Calculated properties

Task: estimate the PET-OMAD-S (machine-learned potential) result for TaGe2 (Fddd).
Answer: cell volume (Z = 8) 379.5 Å³